monoclinic sodium hexafluorovanadate(III) (Na3VF6) (P2_1/c) was studied in r2SCAN+U, where its phonon entropy at 50 K equals 19 J/(mol K), its phonon entropy at 100 K equals 71 J/(mol K), its phonon entropy at 200 K equals 176 J/(mol K), its phonon entropy at 298 K equals 257 J/(mol K), its phonon entropy at 600 K equals 418 J/(mol K) and its phonon entropy at 1000 K equals 542 J/(mol K).
tetragonal TiYGe (I4/mmm) was studied in r²SCAN, where its phonon entropy at 50 K equals 6.9 J/(mol K), its phonon entropy at 100 K equals 30.0 J/(mol K), its phonon entropy at 200 K equals 70.5 J/(mol K), its phonon entropy at 298 K equals 97.8 J/(mol K), its phonon entropy at 600 K equals 148.8 J/(mol K) and its phonon entropy at 1000 K equals 186.6 J/(mol K).
Measurements on As2Se3 (P21/c) find a standard entropy of 46.5 cal/(mol K) (298.15 K, crystalline, adiabatic calorimetry). monoclinic As2Se3 (P21/c) was studied in r2SCAN+rVV10, where its phonon entropy at 50 K equals 33.0 J/(mol K), its phonon entropy at 100 K equals 80.0 J/(mol K), its phonon entropy at 200 K equals 149.5 J/(mol K), its phonon entropy at 298 K equals 195.5 J/(mol K), its phonon entropy at 600 K equals 280.0 J/(mol K) and its phonon entropy at 1000 K equals 343.5 J/(mol K).
Within r²SCAN, tetragonal Mo3B2 (P4/mbm) is found to have a phonon entropy at 50 K of 3.5 J/(mol K), a phonon entropy at 100 K of 21.0 J/(mol K), a phonon entropy at 200 K of 63.0 J/(mol K), a phonon entropy at 298 K of 99.0 J/(mol K), a phonon entropy at 600 K of 175.5 J/(mol K) and a phonon entropy at 1000 K of 236.5 J/(mol K).